| Crystal | Space group | Functional | Remark | Total moment μ_tot [μB per formula unit] |
|---|---|---|---|---|
| MnRh | Pm-3m | DFT-LDA | doubtful: the run may have ended in a false, metastable or unconverged electronic or spin state | 0.00 |
| RbFeO2 | Pnma | DFT (PBE) | - | 0.00 |
| Cs3VMo2(SO4)6 | P-3 | PBE0 | the magnetic order is undecided | 8.00 |
| CuAlSiO4 | R-3 | r2SCAN+U | - | 0.00 |
| Au2MnZrSe4 | Fmm2 | HISS | - | 0.00 |
| GdGaAl | P-6m2 | r2SCAN meta-GGA | - | 0.00 |
| Ag28O9 | P-42m | r2SCAN meta-GGA | - | 0.00 |
| Hf2PbN | P63/mmc | r2SCAN meta-GGA | - | 0.00 |
| LiCo2O4 spinel | - | r2SCAN+rVV10 | - | 1.00 |
| PrPd2Hg4Tl3 | Amm2 | r2SCAN+rVV10 | 4f moments left out | 0.00 |
| Ni3Sb2S2 | C2/m | r2SCAN meta-GGA | - | 0.00 |
| Sr3In4Ga2As6 | P2/m | r2SCAN meta-GGA | - | 0.00 |
| Mg4Mo2O9 | C2/c | HSE06 hybrid DFT | the magnetic order is undecided | 2.00 |
| HfCu | P4/nmm | DFT (PBEsol) | - | 0.00 |
| Cd2FeO3Cl | P4/nmm | optB88-vdW | another spin order may be lower | 4.24 |
| BiCoO4 | I41md | r2SCAN+U | - | 0.00 |
| CuPtF6 | R-3 | r2SCAN+rVV10 | another spin order may be lower | 1.00 |
| ZrFe6Ga6 | Immm | r2SCAN meta-GGA | - | 13.93 |
| EuCa6 | R-3 | DFT (PBEsol) | another spin order may be lower | 7.47 |
| cryolite-type Na3ScCl6 | - | r2SCAN+rVV10 | - | 0.00 |
| KLi3SiO4 | P1 | r2SCAN meta-GGA | - | 0.00 |
| Ca2YFe3O8 | P4/mmm | HSE06 hybrid DFT | another spin order may be lower | 15.00 |
| VSnS2Se2 | C2/m | r2SCAN+rVV10 | another spin order may be lower | 1.06 |
| Lu2Mg2Ni12As3 | R-3m | r2SCAN meta-GGA | - | 0.00 |
| TiTcCo | Ima2 | r2SCAN meta-GGA | the magnetic order is undecided | 0.00 |
| Mg7Ga | Pmmn | r2SCAN meta-GGA | - | 0.00 |
| Ti4Co2Al3Ga3 | I4/mmm | SOGGA | - | 0.00 |
| LiBH3 | C2/m | r2SCAN meta-GGA | - | 0.00 |
| MnGa2S4 | I-4 | DFT (PBE) | - | 0.00 |
| Cu2NiSn | Pmn21 | HSE06 hybrid DFT | - | 0.00 |
| Lu2CrTaO7 | P4122 | r2SCAN+U | the magnetic order is undecided | 3.00 |
| RaSrTi2O6 | Cmc21 | r2SCAN meta-GGA | - | 0.00 |